Simulation summary

MgFeRh2 [P4/mmm]; r²SCAN; field gradient Vzz (Mg): -0.02 ×10²¹ V/m²; field gradient Vzz (Fe): -1.30 ×10²¹ V/m²; field gradient's asymmetry (Fe): 0.00; field gradient Vzz (Rh): 1.09 ×10²¹ V/m²; field gradient's asymmetry (Rh): 0.73